tetragonal BaNiCuGe<sub>2</sub> (I-4m2, no. 119) by r2SCAN => λ at the reflectance dip 510 nm, reflectance at the dip minimum 38 %
hexagonal Y<sub>2</sub>Au<sub>3</sub>Ga<sub>6</sub> (P-62m, no. 189) by r2SCAN => λ at the reflectance dip 560 nm, reflectance at the dip minimum 50 %
tetragonal CaYCuZn (P4mm, no. 99) by r2SCAN => λ at the reflectance dip 440 nm, reflectance at the dip minimum 39 %
orthorhombic Sc<sub>2</sub>TaRh<sub>3</sub> (Cmmm, no. 65) by r2SCAN => λ at the reflectance dip 480 nm, reflectance at the dip minimum 36 %
tetragonal TiRh<sub>2</sub>Zn (P4/mmm, no. 123) by r2SCAN => λ at the reflectance dip 480 nm, reflectance at the dip minimum 48 %
tetragonal LaNiRhSi<sub>2</sub> (P4/nmm, no. 129) by r2SCAN => λ at the reflectance dip 630 nm, reflectance at the dip minimum 44 %
HfGeAs (P4/nmm) by r2SCAN => λ at the reflectance dip 720 nm, reflectance at the dip minimum 41 %
hexagonal Cu<sub>2</sub>Ge (P-62m, no. 189) by r2SCAN => λ at the reflectance dip 420 nm, reflectance at the dip minimum 59 %